formula, space group, theory, result
Ba2InNbO6, Amm2, PBE, volume of the unit cell (Z = 2) 304.2 Å³
NaMnI3, "P2_1/m, monoclinic", r2SCAN+U+rVV10, unit cell volume (Z = 2) 338.9 Å³
Nb2S5, "C2, monoclinic", PBE, unit cell volume (14 atoms) 376.9 Å³
AgCuI2, "I4/mcm, tetragonal", PBEsol, unit cell volume (Z = 4) 400.6 Å³
CuNi, P-6m2, EAM (force field), unit cell volume (2 atoms) 23.05 Å³; volume per atom 11.52 Å³
MgCdZn4P4, "C2/m, monoclinic", r2SCAN, unit cell volume 354.8 Å³; number of formula units Z 2
LiBr, "F-43m, cubic", PET-OMAD-S+D3(BJ) (machine-learned potential), volume of the unit cell 185.2 Å³; number of atoms in the cell 8
stolzite (PbWO4), -, PBEsol, unit cell volume (Z = 4) 355.4 Å³
FeCrO2(OH)2, Pm, r2SCAN+U, unit cell volume (Z = 1) 64.80 Å³; volume per atom 8.100 Å³
Th3Au3Pb4, I-43d, r2SCAN, unit cell volume 1062 Å³; number of atoms in the cell 40
stannite Cu2CdSnS4, "I-42m, tetragonal", r2SCAN, cell volume 339.1 Å³; number of atoms in the cell 16
NaTaO2(SO4), "I4/mcm, tetragonal", r2SCAN, unit cell volume (Z = 16) 1935 Å³
Tl2CaPaS4, "P2/m, monoclinic", r2SCAN+rVV10, conventional cell volume 211.5 Å³; number of atoms in the cell 8
CaZrSe3, P21/m, r2SCAN, cell volume (10 atoms) 281.5 Å³
Sr2Au2InGa5, "C2, monoclinic", r2SCAN, unit cell volume 437.8 Å³; number of formula units Z 2
CaScB4, "P6/mmm, hexagonal", rev-vdW-DF2, conventional cell volume 65.87 Å³; number of formula units Z 1; volume per atom 10.98 Å³